Formula & Symmetry & System & Method & Remark & Result \\
\hline
BiHf$_7$Si$_7$BO$_{32}$(010) surface & Pmm2 & - & r2SCAN+rVV10 & may be polar & specific surface energy 1.31 J m⁻² \\
quadruple perovskite Cu$_3$CdFe$_4$O$_{12}$ & - & - & r2SCAN+U & - & percentage of solar radiation absorbed by an opaque slab 68 %; visible transmittance T$_{vis}$ at a film thickness of 10 nm 57 %; absorptive part ε$_2$ of the interband dielectric function averaged from 800 to 2500 nm 9.4 \\
Mo2P & P21/m & - & DFT-r2SCAN & - & reflectance at 450 nm 57 %; reflectance at 550 nm 58 %; reflectance at 633 nm 59 %; reflectance at 650 nm 59 % \\
Ca$_2$Ir$_2$Cu & Immm & - & PBEsol with spin–orbit coupling & - & superconducting critical temperature T$_c$ at μ* = 0.10 0.00 K; superconducting critical temperature T$_c$ at μ* = 0.16 0.00 K \\
Tl$_2$NiBr$_5$ & I4mm & - & r2SCAN+U+rVV10 & - & Ni-site μ$_{spin}$ magnitude (incl. SOC) 1.30 Bohr magnetons; spin contribution to the total magnetic moment with SOC 1.01 μB per formula unit \\
GeBi$_2$Sb$_2$Te$_7$ & P$\bar{3}$m1 & - & rev-vdW-DF2 & - & lowest zone-center optical phonon frequency (negative if imaginary) 12.00 cm-1 \\
Ge/Ge$_{0.96875}$Sn$_{0.03125}$ heterostructure on a (001) Si$_{0.1875}$Ge$_{0.8125}$ substrate & - & - & HSE06 with spin–orbit coupling & - & conduction band step from Ge to Ge$_{0.96875}$Sn$_{0.03125}$ -0.0422 eV; valence band step from Ge$_{0.96875}$Sn$_{0.03125}$ to Ge -0.0696 eV; computed band gap of Ge 0.710 eV; computed band gap of Ge$_{0.96875}$Sn$_{0.03125}$ 0.598 eV \\
Pm-3m ScAl3(100) on Pnma Sb2S3(100) & - & - & r2SCAN+rVV10 & - & minimum interfacial distance 2.23 Å; interface dipole -1.06 eV \\
olivine-type Mg$_2$SiSe$_4$ & - & $\mathrm{Se_{Si}}$, in the growth limit that most favours this defect & r2SCAN with HSE06 band edges & - & formation energy in the -4 charge state with the Fermi level at the valence band maximum 11.47 eV \\
KAu$_3$In$_4$ & P4/mmm & - & DFT-r2SCAN & - & ε$_2$^inter(3 eV) 7.1; ε$_2$^inter(5 eV) 3.4 \\
Sr4Nb2O9 & P63/m & - & DFT-r2SCAN & - & computed E$_{gap}$ 4.34 eV \\
ScHfZn$_4$ & Pmmm & - & DFT-r2SCAN & - & bare conduction-electron plasma energy E$_p$ 4.76 eV; smallest principal value of unscreened ħω_p 3.98 eV; lowest bulk plasmon energy 14.89 eV; LSPR quality factor −ε′/ε″ (λ = 633 nm) 0.36; percentage of solar radiation absorbed by an opaque slab 43 %; visible transmittance T$_{vis}$ at a film thickness of 10 nm 38 % \\